Calculated properties

Within perturbation theory (r2SCAN), SSe<sub>5</sub> (C2, No. 5) (temperature: 600, bands: hse06, carriers: holes, doping: 19) is found to have an electronic permittivity, as AMSET was given it of 7.3.